Simulation summary

intermetallic AlMo$_{5}$ (space group Cmmm) | EAM (force field) | wavenumber of the lowest-lying optical phonon at the Brillouin zone centre (negative if imaginary) 152.5 cm-1
intermetallic HfPt$_{7}$ (space group Fm$\bar{3}$m) | MACE-MPA-0 (machine-learned potential) (remark: without LO-TO splitting) | highest phonon wavenumber at q = 0 (without LO–TO splitting) 179 cm-1
Na$_{6}$HgF$_{12}$ (sodium mercury fluoride) (space group R$\bar{3}$) | r²SCAN | average Bader charge of Na 0.91 e | average Bader charge of Hg 1.79 e | average Bader charge of F -0.60 e
Sr$_{3}$SbP (space group P2$_{1}$/c) | HSE06 | calculated electronic band gap 1.3 eV
intermetallic Ti$_{4}$Ni$_{15}$Ga (space group P4/mmm) | r²SCAN | formation enthalpy -0.4 eV atom⁻¹
Mg$_{3}$ZnO$_{4}$ (magnesium zinc oxide) (space group Cm), mobile holes (h⁺) | HSE06 + spin-orbit coupling | thermoelectric power (TEP) at 300 K with doping of 1e+18 per cubic centimetre 649 μV K⁻¹ | thermoelectric power (TEP) at 300 K with doping of 1e+19 per cubic centimetre 452 μV K⁻¹ | thermoelectric power (TEP) at 300 K with doping of 1e+20 per cubic centimetre 268 μV K⁻¹ | thermoelectric power (TEP) at 300 K with doping of 1e+21 per cubic centimetre 136 μV K⁻¹
SrLa$_{2}$Ta$_{2}$N$_{6}$ (strontium lanthanum tantalum nitride) (space group I4/mmm) | HSEsol | average volume per atom 15 Å^3/atom
FeCrV$_{2}$O$_{8}$ (iron chromium vanadium oxide) (space group C2/m) | r2SCAN+U | elastic constant C$_{44}$ 45.5 GPa | elastic constant C$_{55}$ 42.2 GPa | elastic constant C$_{66}$ 89.3 GPa | elastic constant C$_{15}$ -9.7 GPa | elastic constant C$_{25}$ -5.6 GPa | elastic constant C$_{35}$ -14.2 GPa
Rb2PaF7 (space group C2/c), electrons | r2SCAN + spin-orbit coupling (remark: The electrons are so heavy that they may hop rather than move in bands, which the calculation assumes) | peak τ-scaled power factor σS²/τ at 300 K 0.43 ×10¹⁰ W/(m K² s) | peak τ-scaled power factor σS²/τ at 600 K 0.46 ×10¹⁰ W/(m K² s) | peak τ-scaled power factor σS²/τ at 900 K 0.44 ×10¹⁰ W/(m K² s)
PbGe$_{12}$Si$_{3}$ (space group P3m1) | r²SCAN | formation enthalpy 0.1 eV atom⁻¹
monolayer PtSe2 on 1T-TaSe2 | r2SCAN+rVV10 | unrelaxed work of adhesion 0.279 J m⁻² | vertical distance between the monolayer and the surface 3.353 Å | WF of the contact 4.848 eV
monoclinic ZrO2 (space group P21/c), C on O's site next to Si on Zr's site | r²SCAN | (4+/3+) level relative to the valence band maximum 1.95 eV | (3+/2+) level relative to the valence band maximum 2.07 eV | (2+/2-) level relative to the valence band maximum 2.65 eV
intermetallic ScHf$_{3}$Cu$_{2}$ (space group P4mm) | r²SCAN | density of electronic states at ε$_{F}$ 0.80 per eV per atom
In$_{0.5}$Ti$_{1.5}$O$_{3}$ (space group R$\bar{3}$c), randomly substituted solid solution | HSE06 | calculated electronic band gap 1.9 eV
Cd$_{2}$Ge$_{3}$O$_{8}$ (space group C2/m) | r²SCAN | elastic constant C$_{46}$ -13.1 GPa
TlIn$_{3}$F$_{10}$ (thallium indium fluoride) (space group Pmma) | r²SCAN | shear modulus 26.2 GPa | E 66.8 GPa | Poisson's ratio ν 0.27 | theoretical density 5.92 g/cc | modulus of hydrostatic compression 44.5 GPa | elastic anisotropy index Aᵁ 3.0
MoRhIr6 (space group P-6m2) | r²SCAN | absorption cross section per particle volume (C$_{abs}$/V) for a small sphere immersed in water, 400 to 700 nm 7.8 μm²/μm³ | absorption cross section per particle volume (C$_{abs}$/V) for a small sphere immersed in water, 700 to 1350 nm 3.0 μm²/μm³
InGaF$_{4}$ (indium gallium fluoride) (space group Cmcm) | r²SCAN (remark: elastically unstable) | elastic constant C$_{44}$ 18.3 GPa | elastic constant C$_{55}$ 23.1 GPa | elastic constant C$_{66}$ -13.0 GPa
intermetallic Ti$_{4}$OsIr$_{6}$Al$_{4}$ (space group P$\bar{4}$3m) | r²SCAN | total magnetic moment per atom 0.0 Bohr magnetons per atom
MgHfN$_{2}$ (magnesium hafnium nitride) (space group I4$_{1}$/amd), T = 600 K | r²SCAN | phonon thermal conductivity 6.7 W/mK | lattice thermal conductivity κ$_{pure}$ of isotopically pure material 6.7 W/mK | lattice thermal conductivity κ$_{L}$ for 100 nm grains 3.7 W/mK | thermal diffusivity of the lattice 1.9 mm²/s | isochoric heat capacity Cv 3.44 MJ/(m³ K) | heat-capacity-weighted mean anharmonic linewidth relative to frequency (%) 3.9
Ca$_{2}$SnO$_{4}$ (calcium tin oxide) (space group I4/mmm) | r²SCAN | directionally averaged hole effective mass (harmonic mean) 1.291 m_0
KBa$_{4}$O$_{5}$ (potassium barium oxide) (space group Immm) | PBEsol (remark: the magnetic order is undecided) | site magnetic moment (max.) 0.21 μB | J$_{s}$ 0.05 T | Fermi-level spin polarization magnitude 77 % | magnetic energy difference ΔE = E$_{other}$ − E$_{FM}$ (lowest-energy other order) 1 meV per magnetic atom
Ca$_{4}$GeP$_{4}$ (space group P4$_{2}$/nmc), T = 600 K | r²SCAN | phonon thermal conductivity 2.0 W/mK | lattice thermal conductivity κ$_{pure}$ of isotopically pure material 2.0 W/mK | lattice thermal conductivity κ$_{L}$ for 100 nm grains 1.5 W/mK | thermal diffusivity of the lattice 1.2 mm²/s | isochoric heat capacity Cv 1.71 MJ/(m³ K) | heat-capacity-weighted mean anharmonic linewidth relative to frequency (%) 4.5
Ba$_{2}$H$_{2}$O (space group Ibam) | r2SCAN+rVV10 shifted to the HSE06 gap | E$_{onset}$ (direct absorption, α = 1/μm) 3.70 eV | calculated absorption edge offset above E$_{g}$ 0.20 eV | E$_{onset}$ (direct absorption, α = 10/μm) 4.33 eV | coefficient of direct absorption for 589 nm light 0.00 per μm | photovoltaic efficiency limit of a 0.5 μm film from direct optical transitions 0.5 %